Computed values

Within DFT-r2SCAN, CoPd3 intermetallic in I4/mmm, tetragonal is found to have an E_form of 0.01 eV atom⁻¹.
Within r2SCAN+rVV10, Sr6P3S in P2_1/c, monoclinic is found to have an E_form of -1.36 eV atom⁻¹.